At the MGGAC level, monoclinic ordered Ca₂Ta₀.₅Nb₀.₅As₃ (C2) shows a density of states N(E) averaged over approximately EF ± 0.4 eV of 0.131 states/eV per atom. According to revTPSS, Si6MoWCo4 (I4/mmm) has a density of states N(E) averaged over approximately EF ± 0.4 eV of 0.719 states/eV per atom. At the LDA level, Ta2GaC MAX phase (P63/mmc) shows a density of states N(E) averaged over approximately EF ± 0.4 eV of 0.363 states/eV per atom. At the optB88-vdW level, V4Nb2MoWTe16 (Amm2) shows a density of states N(E) averaged over approximately EF ± 0.4 eV of 0.523 states/eV per atom, a spin polarisation near the Fermi level of 0.00 % and a largest atomic spin magnetic moment of 1.132 μB.